Calculated properties

a-(Al₂O₃)₀.₇₈₆(TiO₂)₀.₂₁₄ by r2SCAN+rVV10 (remark: a learned potential made the glass) => vibrational entropy at 300 K 1.60 k_B per atom, zero-point energy 89.4 meV/atom
a-Si₁₇B₇₄O₉ (at.%, 2.063 g/cc) by r2SCAN+rVV10 (remark: a learned potential made the glass) => vibrational entropy at 300 K 1.36 k_B per atom, zero-point energy 104 meV/atom
a-Ni₅₃Ir₂₉Si₅N₁₃ (at.%) by r2SCAN meta-GGA (remark: a learned potential made the glass) => vibrational entropy at 300 K 3.67 k_B per atom, zero-point energy 41.1 meV/atom
amorphous Mo₄₆Ni₂₇W₂₇ alloy (at.%) by r2SCAN meta-GGA (remark: a learned potential made the glass) => vibrational entropy at 300 K 4.07 k_B per atom, zero-point energy 31.1 meV/atom
a-Ge₁₃Sb₂₅Te₂₅Se₃₇ (at.%) by r2SCAN+rVV10 (remark: a learned potential made the glass) => vibrational entropy at 300 K 5.48 k_B per atom, zero-point energy 21.8 meV/atom
a-Ge₂₃Se₅₃S₂₄ (at.%) by r2SCAN+rVV10 (remark: a learned potential made the glass) => vibrational entropy at 300 K 4.55 k_B per atom, zero-point energy 32.6 meV/atom
a-As₄₅Se₅₅ (at.%) by r2SCAN+rVV10 (remark: a learned potential made the glass) => vibrational entropy at 300 K 5.02 k_B per atom, zero-point energy 26.3 meV/atom
a-Zr₅₁Si₂₉N₂₀ (at.%) by r2SCAN meta-GGA (remark: a learned potential made the glass) => vibrational entropy at 300 K 3.09 k_B per atom, zero-point energy 47.7 meV/atom
amorphous Zr₇₈Ni₂₂ alloy (at.%) by r2SCAN meta-GGA (remark: a learned potential made the glass) => vibrational entropy at 300 K 4.65 k_B per atom, zero-point energy 25.1 meV/atom
a-Si₆₄H₂₅C₁₁ (2.160 g/cc) by r2SCAN+rVV10 (remark: a learned potential made the glass; the alloy has partly unmixed) => vibrational entropy at 300 K 1.85 k_B per atom, zero-point energy 118 meV/atom
a-SiO₀.₇₈N₀.₈₁ by r2SCAN+rVV10 (remark: a learned potential made the glass) => vibrational entropy at 300 K 1.38 k_B per atom, zero-point energy 109 meV/atom
a-Si₀.₅₆Al₀.₂₂Zr₀.₂₂O₁.₃₃N₀.₃₇ by r2SCAN+rVV10 (remark: a learned potential made the glass) => vibrational entropy at 300 K 1.70 k_B per atom, zero-point energy 95.1 meV/atom
a-(B₂O₃)₀.₃₈₉(SiO₂)₀.₆₁₁ by r2SCAN+rVV10 (remark: a learned potential made the glass) => vibrational entropy at 300 K 1.66 k_B per atom, zero-point energy 118 meV/atom
amorphous Ta39Ti33Zr28 oxide by r2SCAN+rVV10 (remark: a learned potential made the glass) => vibrational entropy at 300 K 2.26 k_B per atom, zero-point energy 72.2 meV/atom
amorphous Si45H39C16 at 2.186 g/cm³ by r2SCAN+rVV10 (remark: a learned potential made the glass; the alloy has partly unmixed) => vibrational entropy at 300 K 1.54 k_B per atom, zero-point energy 161 meV/atom
a-S₄₀Ge₃₀Se₃₀ by r2SCAN+rVV10 (remark: a learned potential made the glass) => vibrational entropy at 300 K 4.13 k_B per atom, zero-point energy 37.2 meV/atom
a-Sn₁₂Ge₃₅S₅₃ (at.%) by r2SCAN+rVV10 (remark: a learned potential made the glass) => vibrational entropy at 300 K 4.16 k_B per atom, zero-point energy 34.8 meV/atom
amorphous Ge20Te30S25Se25 by r2SCAN+rVV10 (remark: a learned potential made the glass) => vibrational entropy at 300 K 4.88 k_B per atom, zero-point energy 29.6 meV/atom
amorphous Zr77Nb23 oxide by r2SCAN+rVV10 (remark: a learned potential made the glass) => vibrational entropy at 300 K 2.26 k_B per atom, zero-point energy 69.4 meV/atom
amorphous Hf91Sc9 oxynitride with 7% N by r2SCAN+rVV10 (remark: a learned potential made the glass) => vibrational entropy at 300 K 2.43 k_B per atom, zero-point energy 67.6 meV/atom
a-Si₀.₃₁Al₀.₂₉B₀.₂₉La₀.₁₁O₀.₆₉N₀.₆₄ by r2SCAN+rVV10 (remark: a learned potential made the glass) => vibrational entropy at 300 K 1.58 k_B per atom, zero-point energy 105 meV/atom
a-Si₈₂H₁₈ (2.229 g/cc) by r2SCAN+rVV10 (remark: a learned potential made the glass) => vibrational entropy at 300 K 2.16 k_B per atom, zero-point energy 85.7 meV/atom
a-(SnO₂)₀.₆₇(ZnO)₀.₂₆(WO₃)₀.₀₇ by r2SCAN+rVV10 (remark: a learned potential made the glass) => vibrational entropy at 300 K 2.48 k_B per atom, zero-point energy 67.4 meV/atom
amorphous Ga39Sn34Zn27 oxide by r2SCAN+rVV10 (remark: a learned potential made the glass) => vibrational entropy at 300 K 2.42 k_B per atom, zero-point energy 67.3 meV/atom